Computed values

We ran r2SCAN+SOC on Nb substituting for Mg in MgO [Fm-3m] (12.5% Nb) and found that its M_tot per cell is 2.998 μ_B, its highest spin moment of any atom is 2.099 μ_B and its largest absolute orbital contribution to an atom's magnetic moment is 0.032 μ_B.

We ran DFT (PBEsol) on the Mo_V defect in kagome-staircase nickel orthovanadate (1 in 4) and found that its M_tot per cell is 11 μ_B and its highest spin moment of any atom is 1.455 μ_B.

We ran r2SCAN meta-GGA on the Fe_Co defect in Nb2CoNi3 [P63/mmc] (1 in 6) (remark: doubtful) and found that its M_tot per cell is 26.89 μ_B.

We ran DFT-LDA on Sb substituting for Mg in MgCu2SiS4 [Pmn21] (1 in 4) and found that its M_tot per cell is 1 μ_B and its highest spin moment of any atom is 0.679 μ_B.

We ran DFT (PBEsol) on the C_B defect in a sheet of boron monoselenide (BSe) (1 in 32) (remark: doubtful) and found that its M_tot per cell is 0.500 μ_B and its highest spin moment of any atom is 0.089 μ_B.

We ran DFT-LDA on Au substituting for In in corundum-type In2O3 [R-3c] (3.57% Au) (remark: doubtful: the moment doesn't fit the electron count, so bands are partly filled on this k-mesh) and found that its M_tot per cell is 1.778 μ_B and its highest spin moment of any atom is 0.704 μ_B.

When Bi substituting for Te (next to 6 Li and 3 Na) in NaLiTe [P-62m] (11.1% Bi) is calculated with DD-RSH-CAM, the M_tot per cell is 1 μ_B and the highest spin moment of any atom is 0.321 μ_B.

We ran r2SCAN meta-GGA on N substituting for O in a sheet of CdSn2O2Br2 (16.7% N) and found that its M_tot per cell is 1 μ_B and its highest spin moment of any atom is 0.304 μ_B.

When the Tl_In defect in Mn2InTaO6 [R3] (1 in 4) is calculated with DFT (PBEsol), the M_tot per cell is 0.000 μ_B and the highest spin moment of any atom is 4.114 μ_B.

We ran DFT (PBEsol) on the Co_Pt defect in PtAgCu2 [R-3m] (12.5% Co) (remark: doubtful) and found that its M_tot per cell is 1.775 μ_B.

When the Gd_Sr defect in scheelite-type strontium molybdate (1 in 4) is calculated with DFT (PBEsol) (remark: doubtful), the M_tot per cell is 6.776 μ_B and the highest spin moment of any atom is 6.819 μ_B.

We ran DFT (PBEsol) on the Pb_Al defect in rhombohedral lanthanum aluminum oxide [R-3c] (7.14% Pb) and found that its M_tot per cell is 1 μ_B and its highest spin moment of any atom is 0.208 μ_B.

We ran DFT (PBEsol) on the neutral V_Ac defect in K2AcLaS4 [P2/m] (32-atom cell) and found that its M_tot per cell is 3 μ_B and its highest spin moment of any atom is 0.356 μ_B.

We ran CAM-B3LYP on the As_Te defect (site 2 of 3) in ordered Cd0.8Hg0.2Se0.4Te0.6 [Cm] (1 in 9) (remark: doubtful) and found that its M_tot per cell is 0.000 μ_B and its highest spin moment of any atom is 0.000 μ_B.

We ran HSE06 hybrid DFT on the Mo_Sr defect in SrCu2O3 [Cmmm] (1 in 6) (remark: doubtful) and found that its M_tot per cell is 8 μ_B.

When the Ga_Sn defect in a sheet of InSnTe (1 in 8) is calculated with HSE06 hybrid DFT (remark: doubtful), the M_tot per cell is 0.000 μ_B and the highest spin moment of any atom is 0.000 μ_B.